First-principles data

calcium disilicide (Fddd) was studied in DFT (r2SCAN), where its unit cell volume equals 493.7 Å³ and its number of atoms in the cell equals 24.
Within DFT (PBE), Cu3Al (Pmmn) is found to have a unit cell volume of 100.3 Å³ and a number of formula units Z of 2.
Na3Sr3Bi2P (P-62m) was studied in r2SCAN+rVV10, where its unit cell volume (Z = 1) equals 274.5 Å³.
Within DFT-LDA, B8 barium oxide is found to have a unit cell volume of 78.07 Å³, a number of formula units Z of 2 and a volume per atom of 19.52 Å³.
LaY2N3 (P-3m1) was studied in DFT (PBEsol), where its unit cell volume (6 atoms) equals 93.00 Å³.
CaPb2IrO6 (P2_1/c) was studied in DFT (r2SCAN), where its unit cell volume equals 279.0 Å³ and its number of formula units Z equals 2.
beryllium carbonate (P4_2/mnm) was studied in DFT (r2SCAN), where its unit cell volume equals 238.2 Å³, its number of atoms in the cell equals 20 and its volume per atom equals 11.91 Å³.
Within hybrid DFT (HSE06), Ru3Ni2 (Cmmm) is found to have a unit cell volume (10 atoms) of 122.3 Å³.
Mo2SSe3 (P3m1) was studied in PET-OMAD-S+D3(BJ) (machine-learned potential), where its unit cell volume equals 216.4 Å³, its number of formula units Z equals 2 and its volume per atom equals 18.03 Å³.
PdRhNi2AsP (P4mm) was studied in DFT (PBEsol), where its unit cell volume (Z = 1) equals 76.05 Å³ and its volume per atom equals 12.68 Å³.
Within DFT (PBEsol), WC-type niobium nitride is found to have a unit cell volume of 21.29 Å³ and a number of formula units Z of 1.
Within BLYP, Sn3Si5 (R3m) is found to have a unit cell volume (hexagonal axes) of 662.6 Å³, a number of formula units Z of 3 and a volume per atom of 27.61 Å³.
Within PBE+D3(BJ), InGaSe2 (P3m1) is found to have a unit cell volume of 213.5 Å³, a number of formula units Z of 2 and a volume per atom of 26.69 Å³.
Within PET-OMat-S (machine-learned potential), platinum ditelluride (P-3m1) is found to have a unit cell volume of 78.20 Å³ and a number of atoms in the cell of 3.
ZrAl (R-3m) was studied in DFT (PBEsol), where its unit cell volume (hexagonal axes, 60 atoms) equals 1120 Å³ and its volume per atom equals 18.67 Å³.
Within DFT (r2SCAN), ScAl7O12 (Pc) is found to have a unit cell volume of 354.0 Å³ and a number of atoms in the cell of 40.
Within DFT (r2SCAN), PtIn8O8 (Fm-3m) is found to have a unit cell volume (68 atoms) of 1079 Å³.
LiMg3Sc4Pt4 (P-1) was studied in DFT (r2SCAN), where its unit cell volume (Z = 1) equals 218.9 Å³.
Within DFT (r2SCAN), ScNbSi2O8 (I-4m2) is found to have a unit cell volume (24 atoms) of 249.1 Å³.
Within DFT (r2SCAN), CaIr2O6 (P-31m) is found to have a unit cell volume (9 atoms) of 115.8 Å³.
HfSe2Br2 (P-1) was studied in rVV10, where its unit cell volume equals 279.8 Å³ and its number of formula units Z equals 2.
Within MACE-MPA-0 (machine-learned potential), La4GeZrO10 (Amm2) is found to have a unit cell volume (Z = 2) of 552.5 Å³.
Within DFT (PBE), Sr3Sc4O9 (R3) is found to have a unit cell volume (hexagonal axes) of 671.0 Å³ and a number of formula units Z of 3.
Ba2ZnAsSb (P2_1/m) was studied in DFT-LDA, where its unit cell volume (Z = 2) equals 325.1 Å³ and its volume per atom equals 32.51 Å³.
bismuth arsenate (P-4m2) was studied in DFT (PBE), where its unit cell volume equals 79.64 Å³, its number of formula units Z equals 1 and its volume per atom equals 13.27 Å³.
RbAlThTe4 (P2_1/m) was studied in r2SCAN+rVV10, where its unit cell volume (Z = 2) equals 508.2 Å³.
Within PET-OMAD-S+D3(BJ) (machine-learned potential), C6H11NO5 (P1) is found to have a unit cell volume of 179.4 Å³, a number of atoms in the cell of 23 and a volume per atom of 7.798 Å³.
Within DFT (PBEsol), LaNi2As2 (P-3m1) is found to have a unit cell volume of 91.87 Å³ and a number of formula units Z of 1.
Within r2SCAN+rVV10, Fr2LiAmCl6 (Fm-3m) is found to have a unit cell volume of 1180 Å³ and a number of formula units Z of 4.
CuCo4Rh2Te12 (C2/m) was studied in r2SCAN+rVV10, where its unit cell volume equals 845.9 Å³, its number of atoms in the cell equals 38 and its volume per atom equals 22.26 Å³.
hafnium(IV) nitride (I-43d) was studied in DFT (PBE), where its unit cell volume (Z = 4) equals 438.3 Å³.
Within DFT (PBEsol), CaLaTi4Ir6 (I4/mmm) is found to have a unit cell volume (24 atoms) of 394.6 Å³.